{"compound": "TaTi₂MoP₄", "space_group": "#25", "method": "PBEsol+DMFT", "Sommerfeld constant [mJ/(mol K²)]": 22.352}
{"compound": "MnPd₄Al₅", "space_group": "#123", "method": "PBEsol+DMFT", "Sommerfeld constant [mJ/(mol K²)]": 24.73}